First-principles data

Ag(111) deposited on B₆As(0001) was studied in r2SCAN+rVV10 with HSE06 band edges (remark: this method failed a lab check: a barrier's change between two metals on one substrate), where its electron barrier equals 1.58 eV and its hole barrier equals 1.81 eV.
Within r2SCAN, V2FeB2 (space group Immm) is found to have a mean field temperature of 573 K, a Curie Weiss temperature of 573 K and a magnon bandwidth of 224 meV.
the cesium terbium holmium sulfide Cs₂TbHoS₄ (space group P3̄m1) was studied in r2SCAN+rVV10 shifted to the HSE06 gap, where its refractive index at long wavelengths equals 2.18, its electronic permittivity equals 4.75, its refractive index at 589 nm equals 2.28, its birefringence at long wavelengths equals 0.052, its birefringence at 589 nm equals 0.064 and its Abbe number equals 16.
Within PBEsol, the silver cobalt titanium selenide Ag₂Co₂TiSe₆ (space group P3̄1m) is found to have a volume of 19 Å³ per atom.